First-principles data

Task: estimate the DFT-r2SCAN result for N1 S4 Y5 (I4/mmm).
Answer: DOS at the Fermi level 0.33 per eV per atom

Task: estimate the DFT-r2SCAN result for Cu4 Sc3 (I4/mmm).
Answer: DOS at the Fermi level 0.50 per eV per atom

Task: estimate the DFT-r2SCAN result for Ir1 Pt2 Zn6 (C2/m).
Answer: DOS at the Fermi level 0.23 per eV per atom

Task: estimate the r2SCAN+rVV10 result for Ba1 Sb2 (P21/m).
Answer: DOS at the Fermi level 0.080 per eV per atom

Q: What does DFT-r2SCAN give for HfZr2Ni3PdAs4 (Pm)?
A: The DOS at the Fermi level is 0.16 per eV per atom.

Q: What does DFT-r2SCAN give for YAsSe (Pnma)?
A: The DOS at the Fermi level is 0.005 per eV per atom.

Q: What does DFT-r2SCAN give for Ca2 Pd4 Sb1 Sn3 (P-4m2)?
A: The DOS at the Fermi level is 0.42 per eV per atom.

Q: What does DFT-r2SCAN give for Au4 In1 La2 Sn3 (P-4m2)?
A: The DOS at the Fermi level is 0.35 per eV per atom.